With HSE06, we obtain for Mg2NbN3 [No. 15] a computed minimum direct band gap of 3.02 eV. Calculations on Ba4BiI5 [No. 71] with r2SCAN+rVV10 yield a B0 of 19 GPa. Calculations on the (11-20) surface of α-MoB2 [No. 191] (slab thickness = 4.5 Å) with r2SCAN yield a mean NN distance of 1.938 Å, a film thickness measured between the outermost atomic centers of 3.087 Å and a shortest interatomic distance d_min of 1.719 Å. With r2SCANh, we obtain for GaVO4 [C2/m] (remark: without LO-TO splitting) a highest optical phonon frequency at Γ of 991 cm-1. Calculations on Cs2RbKCl2F2 [No. 10] with HSE06+BSE yield an Eb (lowest direct exciton) of 1.454 eV, an energy of the first bright exciton of 5.069 eV and a 589 nm refractive index with excitonic contributions included of 1.620. With r2SCAN, we obtain for Ca4CuIn12 [No. 229] an avg. Bader charge (Ca) of 1.32 e, an avg. Bader charge (Cu) of -0.42 e and an avg. Bader charge (In) of -0.40 e. Calculations on the (010) surface of HfMoSb4 [No. 8] with the study of adsorption in HSE06 (starting from r2SCAN+rVV10's structures) yield a H adsorption energy (HSE06) of -1.25 eV. Calculations on Mg8Ir2Ga [No. 12] with r2SCAN yield an iridium 5d occupation number per atom of 8.8, an Ir 5d-band center vs. EF (occupied states) of -2.35 eV, a gallium 4s occupation number per atom of 1.7, a Ga 4s-band center vs. EF (occupied states) of -6.23 eV, a gallium 4p occupation number per atom of 3.7 and a Ga 4p-band center vs. EF (occupied states) of -2.43 eV. Calculations on Na2LiSbSe4 [I-4] with PET-OMat-S (machine-learned potential) yield a mean atomic volume of 28.9 Å^3/atom. With r2SCAN, we obtain for CaGa2S4 [Cccm] (at 300 K) a lattice contribution to the thermal conductivity parallel to a of 5.4 W m⁻¹ K⁻¹, a b-axis lattice thermal conductivity of 2.0 W m⁻¹ K⁻¹ and a lattice thermal conductivity κl in the c direction of 1.9 W m⁻¹ K⁻¹. With r2SCAN with HSE06 band edges, we obtain for a S-on-Cd antisite defect (S_Cd) in CdBeS2 [No. 33] a PL FWHM (300 K, hole capture, initial charge -1) of 0.49 eV. Calculations on the (110) surface of K-phase YSiO2N [C2/c] (ending in N over Si, from the bulk band edges) with r2SCAN yield a conduction band minimum below the vacuum level of 1.24 eV. Calculations on La2MnPt4Si3 [No. 115] with r2SCAN yield a heat of formation of -1.11 eV per atom. With LDA, we obtain for HfTiS4 [No. 15] (remark: doubtful: the gap is so narrow that the bands may be inverted) a hole conductivity effective mass (directional harmonic mean) of 0.587 mₑ. With r2SCAN, we obtain for Ca3Pd4Bi2As2 [P-3m1] a Re εr at 633 nm wavelength of 2.8 and an ε″(633 nm) of 26. With r2SCAN+U, we obtain for FeV(P2O7)2 [No. 1] a C11 of 159 GPa, a C12 of 51.2 GPa, a C13 of 35.7 GPa, a C22 of 120 GPa, a C23 of 63.9 GPa and a C33 of 105 GPa. Calculations on pseudocubic Si3P4 [P-43m] (at 300 K) with r2SCAN yield a median phonon mean free path for heat conduction of 120 nm, a median group velocity of heat-carrying phonons of 3.8 km s⁻¹ and a thermal-conductivity-weighted median phonon lifetime of 29 ps. Calculations on a vanadium-on-Zr substitution in Zr2N2O [No. 71] (doped with 25% vanadium, biaxially strained by +3% in the ordered crystal's own (100) plane) with evGW0@r2SCAN yield a computed occupied-unoccupied gap of 1.509 eV. Calculations on BaHgSnS4 [No. 40] with r2SCAN+rVV10 yield a formation energy relative to the convex hull of 4 meV atom⁻¹, an E_coh of 3.72 eV per atom, a mass density of 4.97 g/cm^3 and an E_form (SOC) of -1.046 eV per atom. In experiments on BaHgSnS4 (β, orthorhombic), the density is 4.96 g/cm³ (directly measured density). With r2SCAN, we obtain for MgCdZn2Se4 [No. 38] a hole conductivity effective mass (directional harmonic mean) of 0.341 mₑ. With r2SCAN, we obtain for Pd2In3 [No. 164] (-2% axial strain in the [11-20] direction) a frequency of the lowest Γ-point optical mode (negative values denote imaginary frequencies) of 91.04 cm-1. With r2SCAN, we obtain for Ti8Al4CN3 [No. 164] an Im ε_inter at ħω = 0.5 eV of 39, an Im ε_inter at ħω = 0.75 eV of 28, an Im ε_inter at ħω = 1 eV of 28, an Im ε_inter at ħω = 1.25 eV of 25, an Im ε_inter at ħω = 1.5 eV of 21 and an Im ε_inter at ħω = 2 eV of 15. With r2SCAN, we obtain for Sc5Ir2Au2 [No. 64] a L* value of 77, a CIELAB red-green coordinate a* of 4, a b* (CIELAB color) of 3 and a metric chroma C*ab of 5. With HSE06 with spin–orbit coupling, we obtain for holes in the valence band of LaYCu2O2Se2 [No. 99] a S at carrier concentration 1e+18 cm⁻³ and T = 300 K of 481 μV K⁻¹, a S at carrier concentration 1e+19 cm⁻³ and T = 300 K of 290 μV K⁻¹, a S at carrier concentration 1e+20 cm⁻³ and T = 300 K of 142 μV K⁻¹ and a S at carrier concentration 1e+21 cm⁻³ and T = 300 K of 56 μV K⁻¹.